Computed values

| Crystal | Symmetry | Theory | Result |
|---|---|---|---|
| SrPdIn₄ | Cmcm | DFT (r2SCAN) | ωp (E ∥ a) 5.9 eV; b-axis plasma energy 4.2 eV; plasma energy along the c axis 4.8 eV |
| HfZrC2 | P4/mmm | PBEsol + spin-orbit coupling | intraband plasma frequency Ωp 3.1 eV; Fermi-surface rms of the electron group velocity 0.61 ×10⁶ m/s; density of states at the Fermi level for both spins 0.13 per eV per atom; electron-phonon coupling strength 0.16; transport electron-phonon coupling constant 0.19; phonon energy at which the cumulative transport electron-phonon coupling reaches half its total 58 meV |
| LaNiZn | P6̄2m | DFT (r2SCAN) | intraband plasma frequency Ωp 3.6 eV; Fermi-surface rms of the electron group velocity 0.36 ×10⁶ m/s; density of states at the Fermi level for both spins 0.78 per eV per atom; electron-phonon coupling strength 0.92; transport electron-phonon coupling constant 0.91; phonon energy at which the cumulative transport electron-phonon coupling reaches half its total 9.3 meV |
| Ni₃Cu | R3̄m | DFT (PBEsol) | spin-resolved plasma frequency (majority channel) 4.9 eV; majority-spin DOS at EF 0.19 per eV per atom; e–ph coupling parameter λ_maj of majority-spin electrons 0.06; λtr (majority spin) 0.059; minority-spin plasma energy 3.6 eV; N(EF) for minority spin 1.18 per eV per atom |
| Nb5Si3 | I4/mcm | DFT (r2SCAN) | ωp (E ∥ a) 3.7 eV; plasma energy along the c axis 3.8 eV |
| orthorhombic NiGe | Pnma | DFT (r2SCAN) | intraband plasma frequency Ωp 5.1 eV; Fermi-surface rms of the electron group velocity 0.69 ×10⁶ m/s; electron–phonon coupling-weighted log-average phonon energy ħω_log 18 meV; Allen–Dynes root-mean-square phonon frequency ω2 21 meV; electron-phonon coupling constant λ times mean square phonon energy 96 meV²; λ-weighted median phonon energy 19 meV |
| CaBe₂Ge₂ | P4/nmm | DFT (r2SCAN) | ωp (E ∥ a) 6.5 eV; plasma energy along the c axis 1.9 eV |
| ScFeGe | P6̄2m | DFT (PBEsol) | plasma frequency per spin channel 1.2 eV; density of states at the Fermi level per spin 0.52 per eV per atom; spin-resolved e–ph coupling parameter, either spin 1.01; electron–phonon transport coupling constant λtr for carriers of either spin 0.99 |